Compound, Space group, System, Functional, Remark, Result
Mn3Pt, P-4m2, -, r2SCAN, "metallic, and in good metals electrons carry most of the heat", "electronic contribution to the thermal conductivity (WF law, PBEsol, 300 K) 8.2 W m-1 K-1; Pugh ratio (K/G) 1.97; speed of sound (longitudinal) 4.46 km/s; S-wave velocity V_S 2.45 km/s; Debye velocity 2.74 km/s; T_Debye 333 K; κ_ph,min 0.87 W m-1 K-1"
MnGaGe, P4/nmm, T/K = 300, r2SCAN, "metallic, and in good metals electrons carry most of the heat; the lattice part leaves out scattering by electrons, so may be too high", "electronic contribution to the thermal conductivity (WF law, PBEsol, 300 K) 8.3 W m-1 K-1; phononic part of the thermal conductivity 5.2 W m-1 K-1; phonon thermal conductivity of the isotopically pure crystal 5.2 W m-1 K-1; κ_lat (grain size 100 nm) 3.8 W m-1 K-1; thermal diffusivity α (lattice only) 2.1 mm²/s; constant-volume heat capacity 2.43 MJ/(m³ K); heat-capacity-weighted anharmonic phonon linewidth as a percentage of frequency 2.4"
RhIrAl2, Fm-3m, -, r2SCAN, "metallic, and in good metals electrons carry most of the heat", "electronic thermal conductivity at 300 K from the Wiedemann–Franz law (PBEsol+SOC) 110 W m-1 K-1; Pugh ratio (K/G) 2.05; speed of sound (longitudinal) 5.94 km/s; S-wave velocity V_S 3.23 km/s; Debye velocity 3.60 km/s; T_Debye 453 K; κ_ph,min 1.2 W m-1 K-1"
Zr3P, P4_2/n, -, r2SCAN, "metallic, and in good metals electrons carry most of the heat", "electronic contribution to the thermal conductivity (WF law, PBEsol, 300 K) 3.7 W m-1 K-1; Pugh ratio (K/G) 1.87; speed of sound (longitudinal) 5.86 km/s; S-wave velocity V_S 3.28 km/s; Debye velocity 3.65 km/s; T_Debye 402 K; κ_ph,min 0.95 W m-1 K-1"
Sc6Al2ON, Fm-3m, -, r2SCAN, "metallic, and in good metals electrons carry most of the heat", "electronic part of the thermal conductivity at 300 K derived from the electrical resistivity via the W–F law 27 W m-1 K-1; Pugh ratio (K/G) 1.30; speed of sound (longitudinal) 8.08 km/s; S-wave velocity V_S 4.98 km/s; Debye velocity 5.49 km/s; T_Debye 638 K; κ_ph,min 1.5 W m-1 K-1"
ordered TiGe1.5Si0.5, Pmma, -, r2SCAN, "metallic, and in good metals electrons carry most of the heat", "electronic part of the thermal conductivity at 300 K derived from the electrical resistivity via the W–F law 31 W m-1 K-1; Pugh ratio (K/G) 1.38; speed of sound (longitudinal) 6.25 km/s; S-wave velocity V_S 3.80 km/s; Debye velocity 4.20 km/s; T_Debye 500 K; κ_ph,min 1.2 W m-1 K-1"
CoGa2Al6, P-62m, -, r2SCAN, "metallic, and in good metals electrons carry most of the heat", "electronic part of the thermal conductivity at 300 K derived from the electrical resistivity via the W–F law 36 W m-1 K-1; Pugh ratio (K/G) 2.01; speed of sound (longitudinal) 5.81 km/s; S-wave velocity V_S 3.18 km/s; Debye velocity 3.55 km/s; T_Debye 422 K; κ_ph,min 1.1 W m-1 K-1"
Hf5Te4, I4/m, -, r2SCAN, "metallic, and in good metals electrons carry most of the heat", "electronic contribution to the thermal conductivity (WF law, PBEsol, 300 K) 12 W m-1 K-1; Pugh ratio (K/G) 2.22; speed of sound (longitudinal) 3.53 km/s; S-wave velocity V_S 1.87 km/s; Debye velocity 2.09 km/s; T_Debye 215 K; κ_ph,min 0.48 W m-1 K-1"